Task: estimate the r²SCAN+rVV10 result for BaAlGeF (P4/nmm).
Answer: formation energy -1.93 eV per atom

Task: estimate the r²SCAN+rVV10 result for Ca2 S1 Sb2 Sr2 (I4/mmm).
Answer: electron density of states mass 0.36 m_e, effective density of conduction states at 300 K 5.4e+18 per cm³, distance to the next conduction band 0.27 eV, hole mass 0.51 m_e, hole density of states mass 0.86 m_e and effective density of valence states at 300 K 2e+19 per cm³

Task: estimate the PET-OMAD-S (machine-learned potential) result for ordered Hf2Te0.5S0.5 (Amm2).
Answer: formation energy -0.75 eV per atom

Q: What does PET-OMAD-S (machine-learned potential) give for C1 N2 V1 W2 (C2) (at p = 5 GPa) (remark: without LO-TO splitting)?
A: The highest zone-center phonon frequency is 743 cm⁻¹.